Computed values

Formula & Case & Theory & Lowest optical-branch frequency at the BZ center (negative for an imaginary mode) [cm⁻¹] \\
\hline
antiperovskite Na3OCl & biaxially strained by +0.5% in the (001) plane & DFT (PBEsol) & 69.10 \\